{"compound": "YRh3Si2", "space_group": "Imma", "method": "r2SCAN", "superconducting critical temperature T_c at μ* = 0.10 [K]": 0.00, "superconducting critical temperature T_c at μ* = 0.16 [K]": 0.00}
{"compound": "Rh3Tl2S2", "space_group": "R-3m", "method": "r2SCAN", "superconducting critical temperature T_c at μ* = 0.10 [K]": 4.0, "superconducting critical temperature T_c at μ* = 0.16 [K]": 2.0}
{"compound": "Bi3Ba2", "space_group": "Immm", "method": "PBEsol with spin–orbit coupling", "superconducting critical temperature T_c at μ* = 0.10 [K]": 1.9, "superconducting critical temperature T_c at μ* = 0.16 [K]": 0.90}
{"compound": "Mg3Ni2Al", "space_group": "Fd-3m", "method": "r2SCAN", "superconducting critical temperature T_c at μ* = 0.10 [K]": 0.00, "superconducting critical temperature T_c at μ* = 0.16 [K]": 0.00}